Calculated properties

the Cu-Ag-Zn compound Cu<sub>2</sub>AgZn<sub>6</sub> in #12 was studied in DFT-r2SCAN, where its energy above the convex hull equals 59 meV per atom, its cohesive energy per atom equals 2.20 eV per atom, its total density of states (TDOS) at E<sub>F</sub> equals 0.18 per eV per atom, its unrenormalised electronic heat capacity coefficient equals 3.87 mJ/(mol K²) and its crystal density equals 8.48 g/cm³.
the strontium zirconium nitride SrZr<sub>3</sub>N<sub>4</sub> in #194 was studied in DFT-r2SCAN, where its energy above the convex hull equals 7 meV per atom, its cohesive energy per atom equals 6.51 eV per atom, its total density of states (TDOS) at E<sub>F</sub> equals 0.21 per eV per atom, its unrenormalised electronic heat capacity coefficient equals 4.00 mJ/(mol K²) and its crystal density equals 6.57 g/cm³.
Within DFT-r2SCAN, the calcium scandium selenide CaScSe<sub>2</sub> in #166 is found to have an energy above the convex hull of 50 meV per atom, a cohesive energy per atom of 4.82 eV per atom, a total density of states (TDOS) at E<sub>F</sub> of 0.48 per eV per atom, an unrenormalised electronic heat capacity coefficient of 4.52 mJ/(mol K²) and a crystal density of 4.43 g/cm³.
the Li-Mg-Pd compound Li<sub>2</sub>Mg<sub>6</sub>Pd in #164 was studied in DFT-r2SCAN, where its energy above the convex hull equals 20 meV per atom, its cohesive energy per atom equals 2.15 eV per atom, its total density of states (TDOS) at E<sub>F</sub> equals 0.32 per eV per atom, its unrenormalised electronic heat capacity coefficient equals 6.75 mJ/(mol K²) and its crystal density equals 2.55 g/cm³.